Task: estimate the r2SCAN meta-GGA result for Nb2TaHfC4 [P2/m, #10].
Answer: imaginary part of the interband dielectric function at 0.5 eV 61, imaginary part of the interband dielectric function at 0.75 eV 25, imaginary part of the interband dielectric function at 1 eV 15, imaginary part of the interband dielectric function at 1.25 eV 12, imaginary part of the interband dielectric function at 1.5 eV 11 and imaginary part of the interband dielectric function at 2 eV 8.0

Task: estimate the r2SCAN meta-GGA result for Pd2Rh3Ti4 [C2/m, #12].
Answer: imaginary part of the interband dielectric function at 3 eV 24 and imaginary part of the interband dielectric function at 5 eV 11

Task: estimate the r2SCAN meta-GGA result for Sn2InNa6 [R-3m, #166].
Answer: imaginary part of the interband dielectric function at 0.5 eV 9.6, imaginary part of the interband dielectric function at 0.75 eV 10, imaginary part of the interband dielectric function at 1 eV 9.8, imaginary part of the interband dielectric function at 1.25 eV 12, imaginary part of the interband dielectric function at 1.5 eV 20 and imaginary part of the interband dielectric function at 2 eV 12

Q: What does r2SCAN meta-GGA give for Zn23Zr6 [Fm-3m, #225]?
A: The imaginary part of the interband dielectric function at 3 eV is 15 and the imaginary part of the interband dielectric function at 5 eV is 8.7.

Q: What does r2SCAN meta-GGA give for Zn3Mg9La [C2/m, #12]?
A: The imaginary part of the interband dielectric function at 3 eV is 8.2 and the imaginary part of the interband dielectric function at 5 eV is 2.2.

Task: estimate the r2SCAN meta-GGA result for BaCa2Pt7B2 [R-3m].
Answer: imaginary part of the interband dielectric function at 3 eV 9.7 and imaginary part of the interband dielectric function at 5 eV 6.3

Task: estimate the r2SCAN+rVV10 result for Ca4SbAs2 [I-42d, #122].
Answer: imaginary part of the interband dielectric function at 3 eV 12 and imaginary part of the interband dielectric function at 5 eV 9.5

Q: What does r2SCAN meta-GGA give for Pt4Pd3Sb [I4/mmm, #139]?
A: The imaginary part of the interband dielectric function at 0.5 eV is 116, the imaginary part of the interband dielectric function at 0.75 eV is 84, the imaginary part of the interband dielectric function at 1 eV is 75, the imaginary part of the interband dielectric function at 1.25 eV is 55, the imaginary part of the interband dielectric function at 1.5 eV is 38 and the imaginary part of the interband dielectric function at 2 eV is 23.

Task: estimate the r2SCAN meta-GGA result for Sc4Cu3Ga [R-3m].
Answer: imaginary part of the interband dielectric function at 3 eV 9.8 and imaginary part of the interband dielectric function at 5 eV 11

Q: What does r2SCAN meta-GGA give for NiMnLiGe [F-43m, #216]?
A: The imaginary part of the interband dielectric function at 3 eV is 15 and the imaginary part of the interband dielectric function at 5 eV is 12.

Q: What does r2SCAN+rVV10 give for La4Ir2Ag [R-3m]?
A: The imaginary part of the interband dielectric function at 0.5 eV is 62, the imaginary part of the interband dielectric function at 0.75 eV is 41, the imaginary part of the interband dielectric function at 1 eV is 35, the imaginary part of the interband dielectric function at 1.25 eV is 30, the imaginary part of the interband dielectric function at 1.5 eV is 24 and the imaginary part of the interband dielectric function at 2 eV is 12.

Task: estimate the r2SCAN meta-GGA result for CaAg5Zn2 [Immm].
Answer: imaginary part of the interband dielectric function at 0.5 eV 94, imaginary part of the interband dielectric function at 0.75 eV 65, imaginary part of the interband dielectric function at 1 eV 42, imaginary part of the interband dielectric function at 1.25 eV 27, imaginary part of the interband dielectric function at 1.5 eV 16 and imaginary part of the interband dielectric function at 2 eV 6.6

Q: What does r2SCAN meta-GGA give for Zn4RuHf5 [P4/mmm, #123]?
A: The imaginary part of the interband dielectric function at 3 eV is 14 and the imaginary part of the interband dielectric function at 5 eV is 9.5.

Task: estimate the r2SCAN meta-GGA result for Sr2MgPt4Sn3 [P-4m2].
Answer: imaginary part of the interband dielectric function at 0.5 eV 75, imaginary part of the interband dielectric function at 0.75 eV 48, imaginary part of the interband dielectric function at 1 eV 29, imaginary part of the interband dielectric function at 1.25 eV 19, imaginary part of the interband dielectric function at 1.5 eV 16 and imaginary part of the interband dielectric function at 2 eV 8.8

Task: estimate the r2SCAN meta-GGA result for GaZnHf4C2 [P-6m2, #187].
Answer: imaginary part of the interband dielectric function at 3 eV 11 and imaginary part of the interband dielectric function at 5 eV 6.8

Q: What does r2SCAN meta-GGA give for Ti3AlN2 [P63/mmc, #194]?
A: The imaginary part of the interband dielectric function at 3 eV is 10 and the imaginary part of the interband dielectric function at 5 eV is 9.7.

Task: estimate the r2SCAN meta-GGA result for Cr3Mo2V4 [P-3m1, #164].
Answer: imaginary part of the interband dielectric function at 3 eV 27 and imaginary part of the interband dielectric function at 5 eV 12

Task: estimate the r2SCAN meta-GGA result for Al2PdZr6 [P-62m, #189].
Answer: imaginary part of the interband dielectric function at 3 eV 13 and imaginary part of the interband dielectric function at 5 eV 8.1

Q: What does r2SCAN meta-GGA give for GaPd6La2 [P-3m1, #164]?
A: The imaginary part of the interband dielectric function at 3 eV is 14 and the imaginary part of the interband dielectric function at 5 eV is 8.9.

Task: estimate the r2SCAN meta-GGA result for RuFe4W [F-43m, #216].
Answer: imaginary part of the interband dielectric function at 0.5 eV 105, imaginary part of the interband dielectric function at 0.75 eV 68, imaginary part of the interband dielectric function at 1 eV 35, imaginary part of the interband dielectric function at 1.25 eV 33, imaginary part of the interband dielectric function at 1.5 eV 37 and imaginary part of the interband dielectric function at 2 eV 40

Q: What does r2SCAN meta-GGA give for Zn6LaCa5 [Cmmm, #65]?
A: The imaginary part of the interband dielectric function at 0.5 eV is 101, the imaginary part of the interband dielectric function at 0.75 eV is 41, the imaginary part of the interband dielectric function at 1 eV is 21, the imaginary part of the interband dielectric function at 1.25 eV is 13, the imaginary part of the interband dielectric function at 1.5 eV is 10 and the imaginary part of the interband dielectric function at 2 eV is 13.

Task: estimate the r2SCAN meta-GGA result for Cu4RbSe3 [P4/mmm, #123].
Answer: imaginary part of the interband dielectric function at 3 eV 2.8 and imaginary part of the interband dielectric function at 5 eV 7.2

Q: What does r2SCAN meta-GGA give for Au2LaGe [P63/mmc, #194]?
A: The imaginary part of the interband dielectric function at 0.5 eV is 54, the imaginary part of the interband dielectric function at 0.75 eV is 32, the imaginary part of the interband dielectric function at 1 eV is 41, the imaginary part of the interband dielectric function at 1.25 eV is 21, the imaginary part of the interband dielectric function at 1.5 eV is 18 and the imaginary part of the interband dielectric function at 2 eV is 13.

Q: What does r2SCAN meta-GGA give for NpOSe [P4/nmm]?
A: The imaginary part of the interband dielectric function at 0.5 eV is 7.4, the imaginary part of the interband dielectric function at 0.75 eV is 8.5, the imaginary part of the interband dielectric function at 1 eV is 8.3, the imaginary part of the interband dielectric function at 1.25 eV is 7.9, the imaginary part of the interband dielectric function at 1.5 eV is 8.5 and the imaginary part of the interband dielectric function at 2 eV is 8.1.